TiPd5Al in No. 123 by r²SCAN → states at the Fermi level 0.20 per eV per atom
SnV2O6 in C2/m by r²SCAN → states at the Fermi level 0.19 per eV per atom
TiRuPtZn in F-43m by r²SCAN → states at the Fermi level 0.087 per eV per atom
GdRu2SiC in No. 63 by r²SCAN → states at the Fermi level 0.44 per eV per atom
Mg14NbSb in No. 187 by r²SCAN → states at the Fermi level 0.50 per eV per atom
La4MgRu2 in No. 1 by r²SCAN → states at the Fermi level 0.69 per eV per atom
Ni4Cu3Zn2 in No. 12 by r²SCAN → states at the Fermi level 0.48 per eV per atom
HfTi5In6 in Immm by r²SCAN → states at the Fermi level 0.43 per eV per atom
La2Pt6Si in No. 12 by r²SCAN → states at the Fermi level 0.38 per eV per atom
YCrAl11 in C2/m by r²SCAN → states at the Fermi level 0.39 per eV per atom
V2Mn in No. 139 by r²SCAN → states at the Fermi level 0.49 per eV per atom
BaEuGa4O8 in No. 44 by r²SCAN → states at the Fermi level 0.28 per eV per atom
SmAuAs2 in No. 62 by r²SCAN → states at the Fermi level 0.11 per eV per atom
CaFeNb2N4 in No. 63 by r²SCAN → states at the Fermi level 0.19 per eV per atom
MnCuZn4 in No. 123 by r²SCAN → states at the Fermi level 0.31 per eV per atom
FePd6Al in No. 65 by r²SCAN → states at the Fermi level 0.46 per eV per atom